[r²SCAN] Y3PtIn5 [P-62m]: E_above_hull = 0.0 meV/atom, cohesive energy per atom = 4.13 eV atom⁻¹, electronic DOS g(EF) = 0.27 per eV per atom, bare electronic specific heat coefficient γ = 5.76 mJ/(mol K²), mass density = 7.95 g cm⁻³, spin-orbit-corrected formation energy per atom = -0.790 eV atom⁻¹
[r²SCAN+rVV10] NbNi2Se3 [P2_1/m]: E_above_hull = 19 meV/atom, cohesive energy per atom = 4.74 eV atom⁻¹, electronic DOS g(EF) = 0.59 per eV per atom, bare electronic specific heat coefficient γ = 8.34 mJ/(mol K²), mass density = 6.45 g cm⁻³
[r²SCAN] TaNb6Mo3 [P2_1/m]: E_above_hull = 21 meV/atom, cohesive energy per atom = 6.42 eV atom⁻¹, electronic DOS g(EF) = 0.92 per eV per atom, bare electronic specific heat coefficient γ = 21.8 mJ/(mol K²), mass density = 9.91 g cm⁻³, spin-orbit-corrected formation energy per atom = -0.081 eV atom⁻¹
[r²SCAN] PaNiRh2 [P4/mmm]: E_above_hull = 0.0 meV/atom, cohesive energy per atom = 6.29 eV atom⁻¹, electronic DOS g(EF) = 0.70 per eV per atom, bare electronic specific heat coefficient γ = 6.64 mJ/(mol K²), mass density = 13.17 g cm⁻³, spin-orbit-corrected formation energy per atom = -0.840 eV atom⁻¹
[r²SCAN] AgO [P4_2/mmc]: E_above_hull = 0.0 meV/atom, cohesive energy per atom = 3.01 eV atom⁻¹, electronic DOS g(EF) = 0.42 per eV per atom, bare electronic specific heat coefficient γ = 2.00 mJ/(mol K²), mass density = 7.08 g cm⁻³ [experiment: AgO (P21/c): density 7.44 g/cm³ (293 K)]
[r²SCAN] LaCuSi [Immm]: E_above_hull = 41 meV/atom, cohesive energy per atom = 4.79 eV atom⁻¹, electronic DOS g(EF) = 0.32 per eV per atom, bare electronic specific heat coefficient γ = 2.28 mJ/(mol K²), mass density = 5.95 g cm⁻³
[r²SCAN] Ag12Zn3In [P4/mmm]: E_above_hull = 19 meV/atom, cohesive energy per atom = 2.60 eV atom⁻¹, electronic DOS g(EF) = 0.27 per eV per atom, bare electronic specific heat coefficient γ = 10.1 mJ/(mol K²), mass density = 9.83 g cm⁻³
[r²SCAN] EuCo8P5 [Pmmn]: E_above_hull = 4 meV/atom, cohesive energy per atom = 4.68 eV atom⁻¹, electronic DOS g(EF) = 0.36 per eV per atom, bare electronic specific heat coefficient γ = 12.0 mJ/(mol K²), mass density = 7.65 g cm⁻³
[r²SCAN] Pt6CuGa [P4/mmm]: E_above_hull = 40 meV/atom, cohesive energy per atom = 5.37 eV atom⁻¹, electronic DOS g(EF) = 0.98 per eV per atom, bare electronic specific heat coefficient γ = 18.48 mJ/(mol K²), mass density = 18.43 g cm⁻³, spin-orbit-corrected formation energy per atom = -0.248 eV atom⁻¹
[r²SCAN+rVV10] Sr2Pd2Bi [Immm]: E_above_hull = 58 meV/atom, cohesive energy per atom = 3.84 eV atom⁻¹, electronic DOS g(EF) = 0.43 per eV per atom, bare electronic specific heat coefficient γ = 5.10 mJ/(mol K²), mass density = 7.71 g cm⁻³, spin-orbit-corrected formation energy per atom = -0.753 eV atom⁻¹
[r²SCAN+rVV10] Ba3MgGa [Cmcm]: E_above_hull = 62 meV/atom, cohesive energy per atom = 2.49 eV atom⁻¹, electronic DOS g(EF) = 0.62 per eV per atom, bare electronic specific heat coefficient γ = 7.30 mJ/(mol K²), mass density = 4.05 g cm⁻³
[r²SCAN] Mg12Ag6Al [R-3]: E_above_hull = 74 meV/atom, cohesive energy per atom = 2.26 eV atom⁻¹, electronic DOS g(EF) = 0.31 per eV per atom, bare electronic specific heat coefficient γ = 13.7 mJ/(mol K²), mass density = 4.40 g cm⁻³